Simulation summary

| compound | space group | theory | enthalpy of formation [eV per atom] |
|---|---|---|---|
| CaMgO2 (calcium magnesium oxide) | P4/nmm, No. 129 | MS2 | -2.76 |